Calculated properties

We ran r2SCAN+rVV10 with HSE06 band edges on F-43m GaAs(111)B on I4/mmm Ba2ZnN2(101), fit 4 and found that its barrier height for holes going from GaAs to Ba2ZnN2 is 0.846 eV and its barrier height for electrons going from Ba2ZnN2 to GaAs is 0.968 eV.
We ran r²SCAN on BaCuZn4 [C2/m] and found that its real part of the dielectric function at 633 nm is -7.9 and its Im(ε) at 633 nm is 21.
When Ca(110) (Fm-3m) on top of SrAgP(10-10) (P63/mmc) is calculated with r2SCAN+rVV10 (remark: this method failed a lab check: work of separation), the separation work is 1.46 J/m2.
We ran r²SCAN on Au4CuCa2Si3 [P-4m2] and found that its spectral position of the reflectivity minimum is 560 nm and its minimum reflectance of the dip is 50 %.
We ran r2SCAN+rVV10 on RePb2F8 [P-1] and found that its electron effective mass m* is 20.00 mₑ.
When MnLaGeO5 [P-1] is calculated with HSE06, the size of the largest magnetic moment inside any manganese atomic sphere is 3.30 μB.
When Al4IrRuNi2 [R-3m] is calculated with r²SCAN, the ρ × λ (worst axis) is 11.7 ×10⁻¹⁶ Ω m² and the transport spin polarization Pt is 31 %.
We ran r2SCAN+rVV10 on BiPb3Pt [P42/mnm] and found that its density of states at the Fermi level is 0.39 per eV per atom.
We ran GGA-PBEsol on InGeGaTe3 [P3m1] and found that its volume is 26.5 Å^3/atom.
We ran the RPA on the bulk modulus (on r2SCAN's orbitals) on Mg3InN [Pm-3m] and found that its B0 (RPA) is 75.2 GPa.
We ran HSE06 on InZnPt [F-43m] and found that its lowest ω_opt(Γ) (< 0 if imaginary) is 132.3 cm⁻¹.
When Cs2PbZnBr6 [Fm-3m] is calculated with r2SCAN+rVV10, the highest Br NQR frequency is 93.5 MHz.
We ran r2SCAN + spin-orbit coupling on Rh6CoFe2 [Fmmm] and found that its Co orbital magnetic moment (spin quantization axis along b) is 0.077 μB and its orbital moment μL of Co for spins parallel to the c axis is 0.088 μB.
When UBaRb2Se4 [P2/m] is calculated with r2SCAN+rVV10, the principal EFG component Vzz at the Ba site is -7.85 ×10²¹ V/m², the EFG asymmetry (Ba) is 0.90, the Ba quadrupolar coupling magnitude is 44.8 MHz and the highest Ba NQR frequency is 25.2 MHz.
We ran r²SCAN on Ca2PoF2 [I4/mmm] and found that its splitting of the top two valence bands is 1.87 eV.
We ran r²SCAN on a N vacancy paired with a Mg-for-B substitution in c-boron nitride and found that its energy of the lowest-lying structure found with net charge +2 and pair distance 2.99 Å, referenced to the closest pair is 1.96 eV.
When BaSr4S5 [Immm] (at 600 K) is calculated with r2SCAN+rVV10, the lattice thermal conductivity along the a axis within a single 100 nm grain is 2.4 W/(m·K), the κL along b in a single 100 nm grain is 2.2 W/(m·K) and the κL along c in a single 100 nm grain is 1.7 W/(m·K).
When Bi6TiO8(PO4)2 [C2] is calculated with r²SCAN (remark: signs depend on the cell's orientation), the r22 (ionic) is -5.64 pm/V, the r32 (ionic) is -5.02 pm/V, the r43 (ionic) is -4.27 pm/V, the r61 (ionic) is -3.45 pm/V, the r12 (ionic) is -2.07 pm/V and the r63 (ionic) is 1.98 pm/V.
We ran r2SCAN+rVV10 on NpBa2K3Se6 [C2/m] and found that its principal EFG component Vzz at the Ba site is 5.44 ×10²¹ V/m², its EFG asymmetry (Ba) is 0.04, its Ba quadrupolar coupling magnitude is 31.1 MHz and its highest Ba NQR frequency is 15.5 MHz.
We ran r2SCAN with HSE06 band edges on a vanadium-for-Y substitution in A-type yttrium sesquioxide [P-3m1] and found that its unpaired electron count at charge +2 is 0.00, its unpaired electron count at charge +1 is 1, its unpaired electron count at charge 0 is 2 and its unpaired electron count at charge -1 is 3.
When PdNi14Fe [Amm2] is calculated with r²SCAN, the number of 3d electrons per iron atom in filled states is 6.6, the centroid of the occupied Fe 3d PDOS (EF = 0) is -3.67 eV, the number of 3d electrons per nickel atom in filled states is 8.8, the centroid of the occupied Ni 3d PDOS (EF = 0) is -2.33 eV, the number of 4d electrons per palladium atom in filled states is 9.3 and the centroid of the occupied Pd 4d PDOS (EF = 0) is -4.11 eV.
We ran r2SCAN+rVV10 shifted to the HSE06 gap on BaNpS3 [Pnma] and found that its calculated offset of the absorption onset above the band gap is 0.21 eV, its E_onset (direct absorption, α = 10/μm) is 2.73 eV, its α_dir(589 nm) is 0.00 per μm and its ideal solar conversion efficiency of a 0.5 micron thick PV cell without phonon-assisted absorption is 15.1 %.
When BiI2Br [C2/m] is calculated with r2SCAN shifted to the HSE06 gap + spin-orbit coupling, the static refractive index n(0) is 2.60, the ε_inf is 6.78, the n at 589 nm is 3.28, the optical birefringence (λ → ∞) is 0.244, the optical anisotropy Δn (589 nm) is 0.705 and the E_onset (direct absorption, α = 1/μm) is 2.10 eV.
We ran HSE06 on Rb3ErNb2O8 [P-3m1] (remark: 4f levels left out) and found that its calculated bandgap energy is 5.97 eV.